Computed values

crystal & space group & theory & remark & total magnetic moment per formula unit [μB] \\
\hline
tetragonal GdCrO4 & I4_122 & r2SCAN+U & - & 8.00 \\
monoclinic V15P64S & C2 & DFT-r2SCAN & - & 3.00 \\
FeGeOSe & Pca21 & DFT-r2SCAN & not the ground state & 4.0 \\
Ti5NbC4 & C2/m & DFT-r2SCAN & the magnetic order is undecided & 0.63 \\
orthorhombic TiHf2TaO8 & C222 & DFT (LDA) & not the ground state & 0.71 \\
Ni4Cu5Ru3 & P3m1 & DFT-r2SCAN & another spin order may be lower & 7.28 \\
orthorhombic TaV2Si & Ama2 & DFT-r2SCAN & - & 0.85 \\
rhombohedral YFe2Zn & R3m & optB86b-vdW & another spin order may be lower & 2.46 \\
orthorhombic Y4ZrNi25 & Cmmm & DFT-r2SCAN & - & 9.22 \\
monoclinic CsTi3Bi3 & C2/m & r2SCAN+rVV10 & the magnetic order is undecided & 0.00 \\
triclinic Ag10Si4O13 & P-1 & DFT-r2SCAN & - & 0.00 \\
tetragonal FePt2Rh & I-4m2 & HISS & another spin order may be lower & 5.56 \\